crystal; space group; theory; result
Ti4SiC2S; P-6m2; AM05; "volume of the conventional unit cell 98.61 Å³; number of atoms in the cell 8"
K7Mn7Sb3O18; P-1; r2SCAN+U; conventional cell volume (70 atoms) 956.9 Å³